DFT results

Within r2SCAN+rVV10, C8H8N2O3 (space group #2) is found to have a CBM effective mass of 6.90 mₑ. Within r2SCAN+rVV10, CHF2KO4S2 (space group #14) is found to have a CBM effective mass of 8.50 mₑ.